At the r2SCAN+rVV10 level, Tl2NbBr2Cl4 (C2/m) shows a Néel temperature of 15 K, a mean-field estimate of the ordering temperature of 22 K, a Curie–Weiss temperature of -25 K, an energy width of the spin-wave spectrum of 12 meV, a maximum magnon propagation speed of 9.9 km s⁻¹ and a lowest magnon velocity of 3.0 km s⁻¹.
According to HSE06 hybrid DFT, a Mg dopant on a Nd site in Nd(IO₃)₃ (P2₁/c, #14) (remark: 4f levels left out) has a (+/2+) CTL above the VBM of 1.03 eV, a (+/2+) CTL below the CBM of 3.88 eV, a (-/+) CTL above the VBM of 1.16 eV and a (-/+) CTL below the CBM of 3.74 eV.
According to r2SCAN meta-GGA, FeRh3 (P63/mmc) has a maximum integrated spin magnetization within an atomic sphere of 3.36 μ_B.
At the r2SCAN+rVV10 with HSE06 band edges level, I4/mmm Ba2SnO4(001) on Pnma SrZrO3(010) shows a VBO (Ba₂SnO₄ relative to SrZrO₃) of 0.0531 eV and a CBO (Ba₂SnO₄ relative to SrZrO₃) of -0.829 eV.
According to r2SCAN meta-GGA, ScP₂O₇ (P2₁, #4) has a first-order pressure coefficient of the electronic gap of 13.4 meV/GPa, a calculated band-gap deformation potential dE_g/d ln V of -0.65 eV, a calculated V(∂Eg^dir/∂V) of 0.09 eV, a normalized volume derivative of the magnetic moment, (V/M)(dM/dV) of 0.08 and a modulus of hydrostatic compression of 48.9 GPa.
According to r2SCAN+rVV10 and r2SCAN, Ba₂MgSnS₅ (Cmc2₁, #36) has an effective longitudinal optical phonon frequency of 29 meV.
According to RS-DDH, Be₂CdZnSe₄ (Amm2, #38) has a calculated bandgap energy of 3.0 eV.
According to r2SCAN with HSE06 band edges, a Ca vacancy in pyroxene CaZnGe₂O₆ (remark: further charges may be stable) has a zero-phonon line (ZPL) for electron capture at q = -1 of 2.98 eV, a lattice reorganization energy λ (e⁻ capture, initial q = -1) of 1.15 eV, a mean phonon energy ħω for electron capture at q = -1 of 59 meV, a lower-bound Huang-Rhys factor for capture of an electron by the defect with charge -1 of 19.6, a classical CC-diagram barrier to nonradiative electron trapping by a defect of charge -1 of 0.73 eV and an emission maximum assuming radiative electron capture by a center of charge -1 of 1.83 eV.
At the r2SCAN meta-GGA level, CsRb2Al3F12 (R-3m) shows a 2p orbital population per F atom (occupied states) of 5.7 and an occupied F 2p band center relative to the valence band maximum of -1.91 eV.
According to r2SCAN+rVV10, BaPt2Bi2 (P21/m) has a reflectivity at 450 nm of 40 %, a reflectivity at 550 nm of 43 %, a reflectivity at 633 nm of 49 % and a reflectivity at 650 nm of 50 %.
According to r2SCAN meta-GGA, BaSrTiO₄ (I4mm, #107) has an electron Fröhlich parameter αe of 3.09, a polaron binding energy E_pol (electron) of 211 meV and an effective longitudinal optical phonon frequency of 68 meV.
At the r2SCAN meta-GGA level, Pd₆Au₃Sb (P2₁/m, #11) shows a Pd 4d PDOS at EF (states/eV/Pd atom) of 0.30, an Au 5d PDOS at EF (states/eV/Au atom) of 0.12, a Sb 5s PDOS at EF (states/eV/Sb atom) of 0.11 and a Sb 5p PDOS at EF (states/eV/Sb atom) of 0.40.